Computed values

| Crystal | Symmetry | Functional | Result |
|---|---|---|---|
| TiFe3Al2 intermetallic | No. 123 | EAM (force field) | conventional cell volume 82.51 Å³; number of formula units Z 1; volume per atom 13.75 Å³ |
| La5IrSn2 | Pbam | r²SCAN | cell volume V 517.1 Å³; number of formula units Z 2 |
| La3CBi | No. 221 | r²SCAN | unit cell volume 142.6 Å³; number of atoms in the cell 5 |
| Zr2VCo2Cu | C2/m | r2SCAN+rVV10 | conventional cell volume 172.2 Å³; number of atoms in the cell 12 |
| Mg2PtPd | P4/mmm | HSE12s | unit cell volume (4 atoms) 62.20 Å³; volume per atom 15.55 Å³ |
| Mg3BrCl5 | No. 185 | r2SCAN+rVV10 | unit cell volume 413.5 Å³; number of atoms in the cell 18; volume per atom 22.97 Å³ |
| K3GdF6 | P21/c | r2SCAN+rVV10 | unit cell volume 368.6 Å³; number of atoms in the cell 20 |
| ScAl3O6 | R3 | MACE-MPA-0+D3(BJ) (machine-learned potential) | conventional cell volume (hexagonal axes) 277.7 Å³; number of atoms in the cell 30; volume per atom 9.256 Å³ |